formula  symmetry  method  remark  result
kotulskite (palladium monotelluride)  No. 194  DFT-r2SCAN  -  G 20 GPa; modulus of elasticity in tension 56 GPa
ZrTi2  No. 191  DFT-r2SCAN  -  magnetic moment per atom 0.00 μB/atom
NiAl(110)–1L-PtTe2 interface  -  r2SCAN+rVV10 with HSE06 band edges  this method failed a lab check: a barrier's change between two contacts, against spectra  n-type Schottky barrier 0.855 eV; p-type Schottky barrier -0.204 eV
C9H14Br5Cu2N  No. 2  r2SCAN+rVV10 shifted to the HSE06 gap  -  computed absorption onset relative to the band gap 0.02 eV; direct-transition absorption onset at α = 10 × 10⁴ cm⁻¹ 1.99 eV; ideal PCE at 0.5 μm absorber thickness (direct transitions only) 20.8 %
TlHo3(AsO4)4  No. 115  r2SCAN+rVV10  -  vertical energy gap from the conduction band edge to the next band up 2.80 eV; closest approach in energy of the top valence band to the next lower band around the VBM 0.00 eV; lowest hole effective mass in any crystal direction 2.56 m_0; highest hole effective mass in any crystal direction 6.53 m_0; splitting between the spin-up and spin-down valence band maxima 0.00 eV; separation ΔE between the top valence band and the next lower band at the hole band edge 0.22 eV
Ru2Ga2Ge  No. 164  DFT-r2SCAN  -  ρ 8.884 g/cm^3; average nearest-neighbor distance ⟨d_NN⟩ 2.510 angstrom; lattice parameter along the a axis 4.160 angstrom; lattice parameter c 5.167 angstrom; Ru-site bond length averaged over the 11 nearest neighbours 2.650 angstrom
MnHfH6  No. 166  HISS  -  DOS within ~0.2 eV of E_F 0.017 states/eV per atom; largest on-site spin moment 0.881 Bohr magnetons
Zn6S5O  No. 6  SCAN  doubtful: it includes the strain energy of another functional's geometry  enthalpy of mixing ΔH_mix from the R3m end members ZnO and ZnS 62.12 meV atom⁻¹